Q: What does DFT (r2SCAN) give for Na2SrV4O12 (P4/nbm)?
A: The unit cell volume (Z = 2) is 554.4 Å³.

Q: What does DFT (r2SCAN) give for Mo$_2$Re$_2$H$_3$ (P3m1)?
A: The unit cell volume is 68.18 Å³, the number of formula units Z is 1 and the volume per atom is 9.740 Å³.

Q: What does DFT (LDA) give for CsBiSe$_2$ (R$\bar{3}$m)?
A: The unit cell volume (hexagonal axes) is 383.3 Å³ and the number of formula units Z is 3.

Task: estimate the DFT (PBEsol) result for WCo3Si5 (I-4m2).
Answer: unit cell volume (18 atoms) 235.6 Å³

Q: What does PBE+D3 give for Na$_2$ZnSn$_2$S$_6$ (Fdd2)?
A: The unit cell volume is 2183 Å³ and the number of atoms in the cell is 88.

Q: What does DFT (PBEsol) give for BiTiO3 (R-3c)?
A: The unit cell volume (hexagonal axes) is 357.6 Å³ and the number of formula units Z is 6.

Q: What does PET-OMAD-S (machine-learned potential) give for VNO (I4$_1$md)?
A: The unit cell volume (12 atoms) is 128.8 Å³ and the volume per atom is 10.73 Å³.

Task: estimate the r2SCAN+rVV10 result for InHf$_2$GeTe$_2$ (P$\bar{3}$m1).
Answer: unit cell volume 152.8 Å³ and number of atoms in the cell 6

Task: estimate the DFT (r2SCAN) result for Zr$_6$ZnN (P$\bar{1}$).
Answer: unit cell volume (8 atoms) 157.9 Å³

Task: estimate the DFT (r2SCAN) result for La₃TlN (Pm-3m).
Answer: unit cell volume (Z = 1) 135.3 Å³

Task: estimate the DFT (r2SCAN) result for Gd3B2N4 (Immm).
Answer: unit cell volume (18 atoms) 222.8 Å³

Task: estimate the r2SCAN+U result for Mn3Fe9O16 (P2).
Answer: unit cell volume 305.5 Å³ and number of formula units Z 1